First-principles data

ScCu4In (space group F-43m) was studied in DFT-HSE06, where its cell volume V (24 atoms) equals 354.7 Å³.

SrAg2S2 (space group I41/amd) was studied in PET-OMat-S (machine-learned potential), where its cell volume V equals 489.9 Å³, its number of formula units Z equals 4 and its volume per atom equals 24.49 Å³.

Within vdW-DF, InGaS2 (space group R3m) is found to have a cell volume V (hexagonal axes) of 325.8 Å³ and a number of formula units Z of 3.

Si2GeSn (space group P3m1) was studied in DFT-PBEsol, where its cell volume V equals 96.00 Å³, its number of atoms in the cell equals 4 and its volume per atom equals 24.00 Å³.

Within DFT-r2SCAN, TaW2S4 (space group C2/m, no. 12) is found to have a cell volume V (14 atoms) of 231.2 Å³.

BiSbTe3 (space group C2/m, no. 12) was studied in PET-OMAD-S+D3(BJ) (machine-learned potential), where its cell volume V (20 atoms) equals 611.6 Å³.

epsilon-CoSi was studied in DFT-PBEsol, where its cell volume V equals 85.11 Å³ and its number of formula units Z equals 4.

PtSSe (space group P2_1/m, no. 11) was studied in PBE+D3(BJ), where its cell volume V (Z = 2) equals 111.5 Å³.

KMgC3Sb (space group P-3m1, no. 164) was studied in r²SCAN+rVV10, where its cell volume V equals 231.1 Å³ and its number of formula units Z equals 2.

Within DFT-r2SCAN, NaHfZr2N4 (space group Cmmm, no. 65) is found to have a cell volume V (16 atoms) of 192.6 Å³ and a volume per atom of 12.04 Å³.

Within DFT-PBEsol, HfZrN2 (space group C2/m, no. 12) is found to have a cell volume V of 185.3 Å³ and a number of formula units Z of 4.

Within DFT-r2SCAN, half-Heusler HfNiSn (space group F-43m) is found to have a cell volume V (Z = 4) of 224.4 Å³.

Within rVV10, ErSCl (space group Pmmn) is found to have a cell volume V of 157.3 Å³ and a number of atoms in the cell of 6.

VW2NbSi4 (space group Pmm2, no. 25) was studied in DFT-r2SCAN, where its cell volume V equals 117.8 Å³ and its number of atoms in the cell equals 8.

Within PET-OMAD-S (machine-learned potential), Mg4Y3Cu2 (space group C2/m) is found to have a cell volume V of 417.3 Å³ and a number of formula units Z of 2.

InGaSe2Te (space group R3m, no. 160) was studied in PBE+D3(BJ), where its cell volume V (hexagonal axes) equals 369.0 Å³ and its number of formula units Z equals 3.